Computed values

With PBEsol, we obtain for tetragonal ThSiS4 (space group I-42d) a bulk modulus of 54 GPa. Calculations on orthorhombic CoPd4In (space group Cmmm) (on the lattice of AuPd4In) with PET-OMat-S (machine-learned potential) yield a bulk modulus of 99 GPa. Calculations on Lu2HfO5 (space group C2/c) with PBEsol yield a bulk modulus of 166 GPa. With r2SCAN, we obtain for cubic Rh2CuAl (space group Fm-3m) a bulk modulus of 214 GPa. Calculations on trigonal KNaZn2As2 (space group P-3m1) with PET-OMAD-S+D3(BJ) (machine-learned potential) yield a bulk modulus of 41 GPa. Calculations on beta-YbAlB4 with r2SCAN yield a bulk modulus of 175 GPa. With r2SCAN, we obtain for monoclinic Ta2Pd4Pt (space group C2/m) a bulk modulus of 236 GPa. With PET-OMat-S (machine-learned potential), we obtain for tetragonal CaRu2GeAs (space group I4mm) a bulk modulus of 103 GPa.